{"compound": "lithium silver copper bromide Li2AgCuBr4", "space_group": "Pmn2_1, no. 31", "method": "HSE06 hybrid DFT", "calculated smallest direct band-gap energy Eg,dir [eV]": 3.34, "calculated Eg^SOC [eV]": 3.32}
{"compound": "C6H6N4Ni", "space_group": "Pbcn, no. 60", "method": "HSE06 hybrid DFT", "calculated smallest direct band-gap energy Eg,dir [eV]": 4.37, "calculated Eg^SOC [eV]": 4.25}
{"compound": "CrAm2SbO7", "space_group": "Imma, no. 74", "method": "r²SCAN+U", "calculated smallest direct band-gap energy Eg,dir [eV]": 0.29, "calculated Eg^SOC [eV]": 0.21}
{"compound": "mercury vanadium fluoride HgVF6", "space_group": "R-3, no. 148", "method": "r2SCAN meta-GGA", "calculated smallest direct band-gap energy Eg,dir [eV]": 0.90, "calculated Eg^SOC [eV]": 0.83}
{"compound": "rubidium lithium aluminum antimonide Rb2LiAlSb2", "space_group": "Ibam, no. 72", "method": "HSE06 hybrid DFT", "calculated smallest direct band-gap energy Eg,dir [eV]": 1.83, "calculated Eg^SOC [eV]": 1.58, "calculated minimum vertical band gap in the presence of SOC [eV]": 1.63}
{"compound": "potassium sodium indium phosphide K2NaInP2", "space_group": "Ibam, no. 72", "method": "HSE06 hybrid DFT", "calculated smallest direct band-gap energy Eg,dir [eV]": 1.90, "calculated Eg^SOC [eV]": 1.90}
{"compound": "Na2Cd3(P2O7)2", "space_group": "P-1, no. 2", "method": "HSE06 hybrid DFT", "calculated smallest direct band-gap energy Eg,dir [eV]": 5.13, "calculated Eg^SOC [eV]": 5.13}
{"compound": "Rb2GeTeO6", "space_group": "Imma, no. 74", "method": "HSE06 hybrid DFT", "calculated smallest direct band-gap energy Eg,dir [eV]": 1.79, "calculated Eg^SOC [eV]": 1.71}
{"compound": "Pb3VBr2Cl6", "space_group": "C2/m, no. 12", "method": "r²SCAN+U+rVV10", "calculated smallest direct band-gap energy Eg,dir [eV]": 1.90, "calculated Eg^SOC [eV]": 1.60}
{"compound": "cesium lead telluride Cs2Pb2Te3", "space_group": "I2_13, no. 199", "method": "HSE06 hybrid DFT", "calculated smallest direct band-gap energy Eg,dir [eV]": 1.70}
{"compound": "LiCuAl7O14H5", "space_group": "R3m, no. 160", "method": "HSE06 hybrid DFT", "calculated smallest direct band-gap energy Eg,dir [eV]": 4.17}
{"compound": "Cu2FeAlTe4", "space_group": "P-4m2", "method": "HSE06 hybrid DFT", "calculated smallest direct band-gap energy Eg,dir [eV]": 1.01, "calculated Eg^SOC [eV]": 0.94, "mass per unit volume [g/cm³]": 5.48, "ΔE vs. competing phases [meV atom⁻¹]": 43}